First-principles data

| crystal | symmetry | theory | result |
|---|---|---|---|
| scandium molybdenum tin nitride ScMoSnN | P6$_3$mc, #186 | r²SCAN | cell volume 124.2 Å³; number of atoms in the cell 8 |
| WZrSe$_3$Te | P3m1, #156 | rev-vdW-DF2 | cell volume (Z = 1) 143.4 Å³ |
| TaNb2N3 | R32 | HSE06 | cell volume (hexagonal axes, Z = 3) 191.9 Å³ |
| BaPbZr2O6 | Pmm2 | PET-OMat-S (machine-learned potential) | cell volume 150.8 Å³; number of formula units Z 1 |
| zirconium iridium silicide Zr$_2$IrSi$_2$ | C2/m, #12 | r²SCAN | cell volume (20 atoms) 338.2 Å³ |
| NbAg intermetallic | Pmma, #51 | r²SCAN | cell volume 69.43 Å³; number of formula units Z 2 |
| cobalt nickel telluride Co$_{12}$Ni$_9$Te$_4$ | P4mm, #99 | r²SCAN | cell volume (Z = 1) 339.8 Å³; volume per atom 13.59 Å³ |
| MnVF6 | P-1 | r2SCAN+U | cell volume (8 atoms) 105.4 Å³ |